Computed values

With r2SCAN meta-GGA, we obtain for Ta$_{4}$C$_{3}$Si (space group P6$_{3}$/mmc) a conventional cell volume of 198.2 Å³ and a number of formula units Z of 2.

With DFT (PBE), we obtain for MgClF (space group Pnma) a unit cell volume (12 atoms) of 224.3 Å³.

Calculations on NiAs-type titanium monoantimonide with BEEF-vdW yield a unit-cell volume (4 atoms) of 89.32 Å³.

Calculations on AcSAt (space group R-3m) with r2SCAN+rVV10 yield a unit cell volume (hexagonal axes) of 708.5 Å³, a number of formula units Z of 6 and a volume per atom of 39.36 Å³.

With rMS-RPBEl, we obtain for Nb$_{2}$MoRu$_{4}$Ag (space group P4/mmm) a conventional cell volume of 122.2 Å³ and a number of formula units Z of 1.

Calculations on NbAs2 (space group C2/m) with DFT (PBEsol) yield a volume of the unit cell of 212.6 Å³ and a number of atoms in the cell of 12.

Calculations on MnCo2Al3 (space group P4/mmm) with MACE-MPA-0 (machine-learned potential) yield a volume of the conventional unit cell of 72.64 Å³ and a number of atoms in the cell of 6.

Calculations on La$_{3}$Co$_{3}$Sn (space group P6$_{3}$/m) with r2SCAN meta-GGA yield a unit-cell volume of 347.9 Å³ and a number of formula units Z of 2.

Calculations on CrFe3 (space group Fm-3m) with PET-OMat-S (machine-learned potential) yield a unit cell volume of 181.2 Å³ and a number of atoms in the cell of 16.

Calculations on MgTi$_{4}$InN$_{2}$ (space group P$\bar{6}$m2) with SevenNet-0 (machine-learned potential) yield a unit cell volume (Z = 1) of 117.8 Å³.

Calculations on Li5Fe2O7 (space group C2/c) with r2SCAN+U yield a unit-cell volume (112 atoms) of 933.0 Å³.

With r2SCAN meta-GGA, we obtain for NaLa$_{2}$Pt$_{3}$As$_{3}$ (space group R$\bar{3}$c) a cell volume (hexagonal axes) of 1203 Å³ and a number of atoms in the cell of 54.